Simulation summary

formula; space group; functional; result
SnPt2S3Se3; P3m1; HSE06+D3; "unit-cell volume 194.0 Å³; number of atoms in the cell 9"
Y₂VFeO₂Se₄; C2/m, no. 12; PBEsol; "volume of the conventional unit cell 324.2 Å³; number of formula units Z 2"
copper zinc germanium selenide (Cu₂ZnGeSe₄); Aem2, no. 39; PET-MAD-S 1.6 (machine-learned potential); "unit-cell volume 699.3 Å³; number of formula units Z 4; volume per atom 21.85 Å³"
Zr₆ZnSn; Pm-3, no. 200; PBEsol; "unit cell volume 166.5 Å³; number of atoms in the cell 8; volume per atom 20.81 Å³"
In₅N₂As₂Sb; R3m, no. 160; PET-OMAD-S (machine-learned potential); "unit cell volume (hexagonal axes, 30 atoms) 711.6 Å³; volume per atom 23.72 Å³"
Mg₂PtGaO₆; R3, no. 146; MACE-MPA-0 (machine-learned potential); "unit cell volume (hexagonal axes) 316.8 Å³; number of atoms in the cell 30; volume per atom 10.56 Å³"
Hf₂Mo₃Si₄; P2₁/c, no. 14; r2SCAN; volume of the unit cell (Z = 2) 276.9 Å³
AgMgN; P6₃/mmc, no. 194; PBE; "unit-cell volume 87.98 Å³; number of formula units Z 2"
NiNbO₄; P2/c, no. 13; PBEsol; volume of the conventional unit cell (Z = 2) 121.5 Å³
barium copper niobate (Ba₃CuNb₂O₉); C2/m, no. 12; r2SCAN; "cell volume 411.6 Å³; number of atoms in the cell 30; volume per atom 13.72 Å³"
B1 strontium telluride; -; PBEsol+D3; "unit cell volume (8 atoms) 283.0 Å³; volume per atom 35.38 Å³"
Zn₂SnGeN₄; Pc, no. 7; PBE; "volume of the conventional unit cell (16 atoms) 205.0 Å³; volume per atom 12.81 Å³"
tetragonal Ruddlesden-Popper Sr₃Hf₂O₇; I4/mmm, no. 139; PET-MAD-S 1.6 (machine-learned potential); "unit cell volume (24 atoms) 352.5 Å³; volume per atom 14.69 Å³"
NaLiCr₂F₈; Immm, no. 71; MACE-MPA-0 (machine-learned potential); "cell volume V 307.6 Å³; number of atoms in the cell 24"
YCu₂PuO₂S₂; P4mm, no. 99; r2SCAN; "conventional cell volume 123.8 Å³; number of atoms in the cell 8"
Co₂Zr₃Ge₄; C2/m, no. 12; r2SCAN; "unit cell volume (Z = 2) 293.8 Å³; volume per atom 16.32 Å³"
Y₂TiNbSi₂; P-4m2, no. 115; r2SCAN; "conventional cell volume 124.1 Å³; number of atoms in the cell 6"
Ta₂MoReSe₂; P4mm, no. 99; PBE; "cell volume 114.5 Å³; number of atoms in the cell 6"
CaZn₂; Imma, no. 74; BLYP; "conventional cell volume 278.5 Å³; number of formula units Z 4"
TiV₂N₃; I4/mmm, no. 139; PBEsol; "unit cell volume 105.1 Å³; number of formula units Z 2"
Rb2WCl6; I4/mmm; r²SCAN+rVV10; "conventional cell volume 485.3 Å³; number of atoms in the cell 18; volume per atom 26.96 Å³"
CaIn₂PbIBr₅; P1, no. 1; PBEsol; "volume of the unit cell 365.3 Å³; number of atoms in the cell 10"
Ti₂PTe₂; R-3m, no. 166; r²SCAN+rVV10; volume of the conventional unit cell (hexagonal axes, Z = 3) 331.9 Å³
Ti₄Se₅; I4/m, no. 87; r2SCAN; volume of the unit cell (Z = 2) 340.3 Å³
silver diphosphide (AgP₂); P2₁/c, no. 14; SevenNet-0 (machine-learned potential); "unit-cell volume 226.2 Å³; number of formula units Z 4"
RbMg₂AlSe₄; Ama2, no. 40; HSEsol; unit cell volume (Z = 4) 911.0 Å³
titanium arsenide (TiAs); P6₃/mmc, no. 194; LDA; "cell volume V 130.9 Å³; number of formula units Z 4"
Ca2NiVO6; P21/m; r²SCAN+U; "unit cell volume 211.2 Å³; number of atoms in the cell 20; volume per atom 10.56 Å³"
La₂Ni₄Ge₃P; P-4m2, no. 115; r2SCAN; unit cell volume (10 atoms) 167.3 Å³
Hf2V4CN5; P3m1; PET-MAD-S 1.6 (machine-learned potential); "unit cell volume 116.5 Å³; number of atoms in the cell 12"
KMnSb; P4/nmm, no. 129; SCAN; volume of the conventional unit cell (Z = 2) 174.7 Å³
Mg₁₁SnAs₈; P-3m1, no. 164; r²SCAN+rVV10; "unit cell volume (Z = 1) 433.4 Å³; volume per atom 21.67 Å³"